Calculated properties

| formula | space group | method | result |
|---|---|---|---|
| Pt4Ag | No. 12 | PET-OMat-S (machine-learned potential) | unit-cell volume (10 atoms) 159.0 Å³ |
| TaMoS4 | No. 187 | PBE+D3(BJ) | unit-cell volume (6 atoms) 108.4 Å³ |
| InGaSTe | No. 1 | HSE06+D3 | unit-cell volume 116.2 Å³; number of atoms in the cell 4; volume per atom 29.04 Å³ |
| NbTi2SnO8 | No. 44 | WC | unit-cell volume 272.5 Å³; number of atoms in the cell 24 |
| rhombohedral AgBiSe2 | No. 166 | LDA | unit-cell volume (hexagonal axes) 279.5 Å³; number of atoms in the cell 12 |
| Sn2SiGeS4Se4 | C2 | PBEsol | unit-cell volume 641.4 Å³; number of formula units Z 2 |
| CaSeO3 | P21/c | r²SCAN | unit-cell volume (20 atoms) 283.4 Å³ |
| Ca3Al2O6 | No. 4 | r²SCAN | unit-cell volume (22 atoms) 300.5 Å³ |
| Ti4RhAg | No. 123 | PBEsol | unit-cell volume (Z = 1) 94.98 Å³; volume per atom 15.83 Å³ |
| CdHg2S3 | P1 | HSE06+D3(BJ) | unit-cell volume (Z = 2) 263.5 Å³ |
| Ga4NPAs2 | R3m | PET-MAD-S 1.6 (machine-learned potential) | unit-cell volume (hexagonal axes) 459.0 Å³; number of atoms in the cell 24; volume per atom 19.13 Å³ |
| AgLiS | No. 216 | LAK | unit-cell volume 226.7 Å³; number of atoms in the cell 12 |
| NiRhP | P-62m | r²SCAN | unit-cell volume (Z = 3) 106.5 Å³; volume per atom 11.83 Å³ |
| ZnCd5S4Te2 | P1 | r2SCAN+SOC | unit-cell volume (Z = 1) 326.1 Å³; volume per atom 27.17 Å³ |
| SrCa3O4 | Pm-3m | HSE06 | unit-cell volume 117.7 Å³; number of formula units Z 1 |
| D022 TiAl3 | - | LDA | unit-cell volume 120.0 Å³; number of formula units Z 2; volume per atom 15.00 Å³ |